First-principles data

At the DFT-PBEsol level, TiMo3Ga2C2 in P3m1 shows a unit cell volume of 103.9 Å³ and a number of atoms in the cell of 8.
At the DFT-r2SCAN level, NaAg2Sb in Cmcm shows a unit cell volume (Z = 4) of 377.6 Å³ and a volume per atom of 23.60 Å³.
At the PET-OMat-S (machine-learned potential) level, FeCdIn5 in Ama2 shows a conventional cell volume of 639.2 Å³ and a number of atoms in the cell of 28.
At the SevenNet-l3i5 (machine-learned potential) level, K2RbYI6 in R3 shows a volume of the conventional unit cell (hexagonal axes) of 1561 Å³ and a number of formula units Z of 3.
According to CHGNet 0.3.0 (machine-learned potential), Co6GeSi5 in Pmm2 (remark: doubtful: it relaxed to a cell whose proportions differ from the given one's by over 8%) has a cell volume V (Z = 1) of 144.0 Å³.
According to r2SCAN+rVV10, Sr5In3 in I4/mcm has a conventional cell volume (32 atoms) of 1249 Å³ and a volume per atom of 39.04 Å³.
At the DFT-PBEsol level, RbBa2TlI6 in R3 shows a conventional cell volume (hexagonal axes) of 1532 Å³ and a number of atoms in the cell of 30.
According to PBE0, TiOCl in Pmmn has a conventional cell volume (Z = 2) of 115.2 Å³ and a volume per atom of 19.20 Å³.
According to DFT-PBEsol, Li2SrO2 in P-3m1 has a unit-cell volume (5 atoms) of 59.36 Å³.
At the r2SCAN+rVV10 level, HfTiF8 in C2/c shows a unit cell volume of 488.4 Å³, a number of formula units Z of 4 and a volume per atom of 12.21 Å³.
At the DFT-r2SCAN level, Al8CO4N4 in P1 shows a cell volume V (17 atoms) of 189.0 Å³ and a volume per atom of 11.12 Å³.
At the EAM (force field) level, Fe4Pd4Ni in I4/mmm shows a unit-cell volume of 235.6 Å³, a number of atoms in the cell of 18 and a volume per atom of 13.09 Å³.
At the MACE-MPA-0 (machine-learned potential) level, HfZrNb4C2N4 in C2/m shows a volume of the conventional unit cell (24 atoms) of 275.0 Å³.
According to DFT-r2SCAN, RuCuNiAl3 in P3m1 has a cell volume V (6 atoms) of 76.00 Å³.
According to PET-MAD-S 1.6 (machine-learned potential), beta-Ga2O3 in C2/m has a cell volume (Z = 4) of 210.1 Å³ and a volume per atom of 10.51 Å³.
At the DFT (LDA) level, α-silver gallium oxide in R-3m shows a cell volume V (hexagonal axes) of 138.5 Å³ and a number of formula units Z of 3.
At the DFT (LDA) level, In5AlSb6 in P-4m2 shows a unit cell volume of 394.0 Å³ and a number of atoms in the cell of 12.
According to r2SCAN+U, NiCoAlO4 in P4122 has a unit cell volume of 259.8 Å³ and a number of atoms in the cell of 28.
According to r2SCAN+U, azurite (Cu3(CO3)2(OH)2) has a cell volume of 303.9 Å³ and a number of formula units Z of 2.
At the DFT-r2SCAN level, Ga2Al3P3Sb2 in Imm2 shows a cell volume (20 atoms) of 472.4 Å³.
At the r2SCAN+U level, Sc2MoO6 in P2/c shows a conventional cell volume of 389.9 Å³ and a number of atoms in the cell of 36.
According to DFT-r2SCAN, Ag2Cu4As2Se3S5 in Cm has a unit cell volume (32 atoms) of 659.4 Å³ and a volume per atom of 20.61 Å³.
At the DFT-PBEsol level, calcium hydride in Fm-3m shows a unit-cell volume of 154.6 Å³ and a number of atoms in the cell of 12.
According to PET-OMat-S+D3(BJ) (machine-learned potential), KNbO3 in Amm2 has a unit cell volume (Z = 2) of 133.5 Å³.